Computed values

Crystal & Symmetry & Functional & Result \\
\hline
Ag3VSe3S & R3m & r2SCAN+rVV10 & average on-site harmonic force constant for silver 77 N/m; average on-site harmonic force constant for vanadium 250 N/m; average on-site harmonic force constant for selenium 134 N/m; average on-site harmonic force constant for sulfur 153 N/m \\
MnNbO3 & P-1 & r2SCAN+U & average on-site harmonic force constant for manganese 130 N/m; average on-site harmonic force constant for niobium 440 N/m; average on-site harmonic force constant for oxygen 191 N/m \\
NH4ZnBP2O8 & P-1 & DFT-r2SCAN & average on-site harmonic force constant for nitrogen 1038 N/m; average on-site harmonic force constant for hydrogen 262 N/m; average on-site harmonic force constant for zinc 200 N/m; average on-site harmonic force constant for boron 489 N/m; average on-site harmonic force constant for phosphorus 1043 N/m; average on-site harmonic force constant for oxygen 394 N/m \\